First-principles data

According to HSE06, CuGeP3Si (Cm, monoclinic) has a computed minimum direct band gap of 0.43 eV, a computed band gap in the presence of spin-orbit coupling of 0.37 eV and a computed lowest direct energy gap with spin–orbit effects of 0.43 eV.
At the r2SCAN+D4 level, CaCsP (P4/nmm, tetragonal) (+1% biaxial strain in the (001) plane) shows a lowest zone-centre optic mode frequency (negative when imaginary) of 49.11 cm^-1, a mean clamped-ion dielectric constant of 5.269, a direction-averaged n(0) of 2.296 and a birefringence Δn (n_e − n_o) of -0.054.
According to r²SCAN, HfMoNiTi (F-43m, cubic) has a DOS at E_F of 0.47 per eV per atom.
According to r2SCAN+rVV10, amorphous boron-nitrogen-hydrogen (46 at.% B, 27 at.% N and 27 at.% H, 2.363 g/cc) (remark: a learned potential made the glass; the glass is under strong stress) has a dielectric constant (electronic part) of 5.97 and a static relative permittivity of 9.75.
According to DD-RSH-CAM, Cu vacancy in Cu2MgSnTe4 (I-42m) has a (0/-1) level relative to the valence band maximum of 0.06 eV and a (0/-1) level's depth below the conduction band minimum of 1.11 eV.
At the r²SCAN level, Ca2Co3Ga9 (C2/c, monoclinic) shows an average Ca Bader charge of 1.31 e, an average Co Bader charge of -0.54 e and an average Ga Bader charge of -0.11 e.
At the r2SCAN + SOC level, AsBaCu (P6_3/mmc, hexagonal) (remark: The undoped crystal's own electrons and holes change the coefficient by 10 μV/K or more up to 10²⁰ per cm³ at 300 K, up to 10²⁰ at 600 K and up to 10²⁰ at 900 K, and the second set's often at heavier doping and lower temperature too. Those values, of which some even have their sign reversed, hang on the overlap, and on giving electrons and holes the same relaxation time. r2SCAN can close a real gap. HSE06 gives these bands a gap of 0.10 eV) shows a thermoelectric power of the undoped crystal at 300 K with density-of-states scattering of 26 uV/K, a thermoelectric power of the undoped crystal at 600 K with density-of-states scattering of 39 uV/K and a thermoelectric power of the undoped crystal at 900 K with density-of-states scattering of 38 uV/K.
According to r²SCAN, Ag2CuTaTe4 (P-42m) has a magnetic moment of 0.00 μB/atom.
At the HSE06 level, interstitial Sr in Sr2(CN2)Cl2 (C2/m) (remark: further charges may be stable) shows a (+2/0) level relative to the valence band maximum of 3.96 eV and a (+2/0) level's depth below the conduction band minimum of 1.50 eV.
According to r²SCAN, GaMgSc2 (Fm-3m, cubic) has an average Sc Bader charge of 1.19 e, an average Mg Bader charge of 0.73 e and an average Ga Bader charge of -3.12 e.
At the r2SCAN with HSE06 band edges level, interstitial H in Li7NbO6 (R3) (remark: further charges may be stable; The perfect crystal gains by a distortion that a defect or a carrier set off in another calculation, so it is probably unstable at 0 K, and these numbers are for the undistorted form) shows a (+1/-1) level relative to the valence band maximum of 4.28 eV and a (+1/-1) level's depth below the conduction band minimum of 1.08 eV.
According to r²SCAN, SrNiAgGe2 (I-4m2) has a Drude plasma frequency of 4.87 eV, an rms band velocity at the Fermi level of 5.46 ×10⁵ m/s, a ρλ of 12.5 ×10⁻¹⁶ Ω m², a smallest principal plasma frequency of 4.59 eV, a largest principal value of ω_p of 5.38 eV and a ρλ product along the best axis of 11.4 ×10⁻¹⁶ Ω m².
At the r2SCAN + SOC level, AlGa4Mn (I4/mcm, tetragonal) shows a magnetocrystalline anisotropy energy per unit volume of -0.21 MJ/m³ and a magneto-crystalline anisotropy energy E_MCA of -0.13 meV per magnetic atom.
According to HSE06 + SOC, the HgZnS (50% Hg)/AlAs heterojunction, coherently strained to (110)-oriented Ge (remark: this method failed a lab check: barrier for electrons) has a conduction band offset E_c(AlAs) − E_c(Hg0.5Zn0.5S) of 1.034 eV.
According to r²SCAN, Co2PdPt3 (P4/mmm) has a principal EFG component V_zz at the Co site of -5.35 ×10²¹ V/m², a quadrupole asymmetry parameter for cobalt of 0.00, a Co quadrupolar coupling magnitude of 54.3 MHz and a highest ν_NQR(Co) of 11.6 MHz.
At the r²SCAN level, AgIrS2 (P21/m) shows a mean vibrational wavenumber of the Ag sublattice of 85 cm^-1, a mean vibrational wavenumber of the Ir sublattice of 161 cm^-1 and a mean vibrational wavenumber of the S sublattice of 335 cm^-1.